intermetallic La3Ag in #44
functional: r²SCAN
incompressibility: 34 GPa

TeSe in #139
functional: r²SCAN+rVV10
D(E_F): 0.34 per eV per atom